First-principles data

- orthorhombic Y2Se3 (yttrium(III) selenide) (Fddd), hole carriers: r2SCAN+SOC thermoelectric power (TEP) at 900 K with doping of 1e+18 per cubic centimetre 643 μV/K, thermoelectric power (TEP) at 900 K with doping of 1e+19 per cubic centimetre 445 μV/K, thermoelectric power (TEP) at 900 K with doping of 1e+20 per cubic centimetre 252 μV/K, thermoelectric power (TEP) at 900 K with doping of 1e+21 per cubic centimetre 91 μV/K
- monazite-type BiPO4 (P21/c), electrons: HSE06+SOC thermoelectric power (TEP) at 900 K with doping of 1e+18 per cubic centimetre -739 μV/K, thermoelectric power (TEP) at 900 K with doping of 1e+19 per cubic centimetre -541 μV/K, thermoelectric power (TEP) at 900 K with doping of 1e+20 per cubic centimetre -344 μV/K, thermoelectric power (TEP) at 900 K with doping of 1e+21 per cubic centimetre -156 μV/K
- luzonite-type In0.25Ga0.75As, hole carriers: r2SCAN+SOC (remark: The undoped crystal's own electrons and holes change the coefficient by 10 μV/K or more up to 10¹⁸ per cm³ at 600 K and up to 10¹⁹ at 900 K, and the second set's often at heavier doping and lower temperature too. Those values hang on the gap, and on giving electrons and holes the same relaxation time. r2SCAN usually makes a gap too narrow. HSE06 gives these bands a gap of 0.89 eV) thermoelectric power (TEP) at 900 K with doping of 1e+18 per cubic centimetre 120 μV/K, thermoelectric power (TEP) at 900 K with doping of 1e+19 per cubic centimetre 422 μV/K, thermoelectric power (TEP) at 900 K with doping of 1e+20 per cubic centimetre 248 μV/K, thermoelectric power (TEP) at 900 K with doping of 1e+21 per cubic centimetre 109 μV/K
- tetragonal SnMgAg2Te4 (I-42m), electron transport: r2SCAN+SOC (remark: The undoped crystal's own electrons and holes change the coefficient by 10 μV/K or more up to 10¹⁸ per cm³ at 600 K and up to 10¹⁹ at 900 K, and the second set's often at heavier doping and lower temperature too. Those values hang on the gap, and on giving electrons and holes the same relaxation time. r2SCAN usually makes a gap too narrow. HSE06 gives these bands a gap of 0.64 eV) thermoelectric power (TEP) at 900 K with doping of 1e+18 per cubic centimetre -88 μV/K, thermoelectric power (TEP) at 900 K with doping of 1e+19 per cubic centimetre -200 μV/K, thermoelectric power (TEP) at 900 K with doping of 1e+20 per cubic centimetre -188 μV/K, thermoelectric power (TEP) at 900 K with doping of 1e+21 per cubic centimetre -81 μV/K
- ilmenite-type TlSbO3, electron transport: HSE06+SOC thermoelectric power (TEP) at 900 K with doping of 1e+18 per cubic centimetre -746 μV/K, thermoelectric power (TEP) at 900 K with doping of 1e+19 per cubic centimetre -547 μV/K, thermoelectric power (TEP) at 900 K with doping of 1e+20 per cubic centimetre -350 μV/K, thermoelectric power (TEP) at 900 K with doping of 1e+21 per cubic centimetre -162 μV/K
- orthorhombic Pr2NCl3 (Ibam), electron transport: HSE thermoelectric power (TEP) at 900 K with doping of 1e+18 per cubic centimetre -743 μV/K, thermoelectric power (TEP) at 900 K with doping of 1e+19 per cubic centimetre -544 μV/K, thermoelectric power (TEP) at 900 K with doping of 1e+20 per cubic centimetre -347 μV/K, thermoelectric power (TEP) at 900 K with doping of 1e+21 per cubic centimetre -155 μV/K
- SnWO4 (P21/c), electrons: r2SCAN+SOC thermoelectric power (TEP) at 900 K with doping of 1e+18 per cubic centimetre -797 μV/K, thermoelectric power (TEP) at 900 K with doping of 1e+19 per cubic centimetre -599 μV/K, thermoelectric power (TEP) at 900 K with doping of 1e+20 per cubic centimetre -401 μV/K, thermoelectric power (TEP) at 900 K with doping of 1e+21 per cubic centimetre -206 μV/K
- BiSe2 (C2/m), electrons: HSE06+SOC thermoelectric power (TEP) at 900 K with doping of 1e+18 per cubic centimetre -117 μV/K, thermoelectric power (TEP) at 900 K with doping of 1e+19 per cubic centimetre -242 μV/K, thermoelectric power (TEP) at 900 K with doping of 1e+20 per cubic centimetre -143 μV/K